Simulation summary

[r²SCAN] Sc2FeSnC (P4/mmm): E_above_hull = 60 meV/atom, cohesive energy per atom = 5.29 eV atom⁻¹, density of states at the Fermi level = 0.33 per eV per atom, unenhanced Sommerfeld coefficient γ = 3.90 mJ/(mol K²), mass density = 5.56 g/cm3, formation energy with SOC = -0.569 eV atom⁻¹
[PBEsol+DMFT] monoclinic HfTa2MoC3 (Cm): electronic heat capacity coefficient = 2.065 mJ/(mol K²)
[PBEsol+DMFT] Co3Ni5B8 (Cm): electronic heat capacity coefficient = 27.28 mJ/(mol K²)
[r²SCAN] L21 YbPd2Sn: E_above_hull = 17 meV/atom, cohesive energy per atom = 4.17 eV atom⁻¹, density of states at the Fermi level = 1.55 per eV per atom, unenhanced Sommerfeld coefficient γ = 14.64 mJ/(mol K²), mass density = 11.07 g/cm3, formation energy with SOC = -0.812 eV atom⁻¹
[r²SCAN] orthorhombic Mg2GaTaN4 (Pmn21): vibrational entropy S_vib at T = 50 K = 6.4 J/(mol K), vibrational entropy S_vib at T = 100 K = 28.0 J/(mol K), vibrational entropy S_vib at T = 200 K = 81.6 J/(mol K), vibrational entropy S_vib at T = 298 K = 131.2 J/(mol K), vibrational entropy S_vib at T = 600 K = 245.6 J/(mol K), vibrational entropy S_vib at T = 1000 K = 341.6 J/(mol K)
[PBEsol+DMFT] tetragonal GdCoPb5 (P4/mmm), +2% biaxial strain in the (001) plane: electronic heat capacity coefficient = 18.613 mJ/(mol K²)
[r²SCAN] orthorhombic Ca2MgPt2 (Immm): vibrational entropy S_vib at T = 50 K = 25.5 J/(mol K), vibrational entropy S_vib at T = 100 K = 71.0 J/(mol K), vibrational entropy S_vib at T = 200 K = 140.0 J/(mol K), vibrational entropy S_vib at T = 298 K = 186.0 J/(mol K), vibrational entropy S_vib at T = 600 K = 271.0 J/(mol K), vibrational entropy S_vib at T = 1000 K = 334.0 J/(mol K)
[PBEsol+DMFT] tetragonal CaPdNiP2 (I-4m2): electronic heat capacity coefficient = 5.900 mJ/(mol K²)
[r²SCAN] cubic TaMo15 (Pm-3m): E_above_hull = 0.0 meV/atom, cohesive energy per atom = 5.81 eV atom⁻¹, density of states at the Fermi level = 0.45 per eV per atom, unenhanced Sommerfeld coefficient γ = 17.1 mJ/(mol K²), mass density = 10.67 g/cm3, formation energy with SOC = -0.037 eV atom⁻¹
[PBEsol+DMFT] cubic Cu7Co (Fm-3m), on the lattice of Rh7Co: electronic heat capacity coefficient = 19.072 mJ/(mol K²)
[PBEsol+DMFT] WMnFeAl (F-43m), -1% biaxial strain in the (001) plane: electronic heat capacity coefficient = 1.544 mJ/(mol K²)
[r2SCAN, harmonic, at constant volume] rhombohedral Ru7Si8 (R3): molar heat capacity at constant volume at 298 K (harmonic, r²SCAN) = 324 J/(mol K)